First-principles data

According to r2SCAN+rVV10, SnTe (tin telluride) [Fmmm] has a calculated E<sub>g</sub> of 0.0 eV. When SnTe (Fm-3m) is measured, the band gap is 0.3 eV (0 K).
At the r2SCAN+rVV10 level, AsP<sub>3</sub> [Pm] shows a calculated E<sub>g</sub> of 0.1 eV.
At the HSE06 level, the (100) surface of Fe<sub>2</sub>Sn<sub>13</sub> [P-1] (13.6 Å film) shows a calculated E<sub>g</sub> of 0.0 eV.
According to HSE06, HfPtPdAg [I-4m2] has a calculated E<sub>g</sub> of 0.0 eV.
According to r2SCAN, PdSn<sub>4</sub> [Ccce] has a calculated E<sub>g</sub> of 0.0 eV.
According to DD-r2SCANH, Sr<sub>3</sub>Bi<sub>2</sub> (tristrontium dibismuthide) [R-3c] has a calculated E<sub>g</sub> of 1.5 eV.
According to WC, PdAuSb<sub>2</sub> [P-3m1] has a calculated E<sub>g</sub> of 0.0 eV.
According to HSE06, Bi<sub>2</sub>Sn<sub>2</sub>Te<sub>2</sub>S<sub>3</sub> [P-3m1] has a calculated E<sub>g</sub> of 0.4 eV.
At the HSE06 level, BaRh2(SeO3)4 [P2/c] shows a calculated E<sub>g</sub> of 3.4 eV.
According to HSE06, Zn<sub>2</sub>Si<sub>2</sub>AsP<sub>3</sub> [C2] has a calculated E<sub>g</sub> of 1.9 eV.
At the HSE06+D3 level, Zr3SSe5 [P31m] shows a calculated E<sub>g</sub> of 1.1 eV.
At the AM05 level, PbHfS<sub>3</sub> [Pnma] shows a calculated E<sub>g</sub> of 0.9 eV.